Simulation summary

According to OFR2, Mg6Hf2ZrIn3 (No. 12) has a conventional cell volume of 495.1 Å³ and a number of formula units Z of 2. At the r²SCAN+D3(BJ) level, TaMo3S8 (P-6m2) shows a conventional cell volume (Z = 1) of 219.2 Å³. According to PBEsol, Sr2MgPb2O7 (No. 113) has a conventional cell volume of 414.2 Å³ and a number of atoms in the cell of 24. According to MACE-MPA-0 (machine-learned potential), In4AlSb4As (R3m) has a conventional cell volume (hexagonal axes) of 1005 Å³ and a number of formula units Z of 3.